{"compound": "C(0001) (P6₃/mmc)/Bi₂Te₃(0001) (R3̄m) stack", "method": "r2SCAN+rVV10", "d_min (film–substrate) [Å]": 3.61}